Simulation summary

Formula	Symmetry	Theory	Result
W2Ta2Ba3K2O15	P-3m1, no. 164	DFT-r2SCAN	unit cell volume 342.5 Å³; number of formula units Z 1
PtPd3Zn2Si4	C2, no. 5	DFT-r2SCAN	unit cell volume 320.1 Å³; number of atoms in the cell 20
HfSe3	P21/m	rVV10	unit cell volume 195.4 Å³; number of atoms in the cell 8
Mn2BaAs2	I4/mmm, no. 139	CHGNet 0.3.0 (machine-learned potential)	unit cell volume (10 atoms) 216.0 Å³